Simulation summary

- Li11Mg6Al15As4Se8S20 (space group P-42m): r²SCAN computed E_gap 3.24 eV
- ZnCo3Te4O12 (space group P-1): MACE-MPA-0 (machine-learned potential) (remark: not the ground state) polycrystalline shear wave velocity 2.519 km s⁻¹, Debye temperature derived from elastic moduli 359.9 K
- Rb2Pu2SnSe6 (space group C2/m): r2SCAN+rVV10 site-projected magnetic moment of Pu 4.80 μ_B, site-projected magnetic moment of Sn 0.04 μ_B
- CoPd3 (space group P6_3/mmc): r²SCAN V/N 14.2 Å^3/atom
- Pd2Au (space group Immm): r²SCAN ratio of absorption cross-section to particle volume for a small sphere suspended in water at wavelengths of 400 to 700 nm 19 μm²/μm³, ratio of absorption cross-section to particle volume for a small sphere suspended in water at wavelengths of 700 to 1350 nm 4.1 μm²/μm³
- HP2-SiS2, Cl_{S}, Wyckoff position 4e at (0.41, 0.14, 0.58): r2SCAN with HSE06 band edges zero-phonon transition energy for hole capture by the q = 0 defect 2.51 eV, lattice relaxation energy for hole capture by the 0 charge state 1.06 eV, avg. phonon energy (h⁺ capture at q = 0) 32 meV, lower bound to the Huang-Rhys S factor for hole capture at a centre in charge state 0 33.7, classical activation energy for non-radiative capture of a hole by the defect with charge 0 0.49 eV, emission peak energy for radiative hole capture in charge state 0 1.44 eV
- Cu2CoI4 (space group Fmm2), biaxial ε∥ = +1.5%, (001) plane: LDA net magnetization 0.00 Bohr magnetons per atom
- Ca3Fe2O5Cl2 (space group I4/mmm): r2SCAN+U+rVV10 maximum local spin magnetic moment μ_spin within a sphere 3.76 μ_B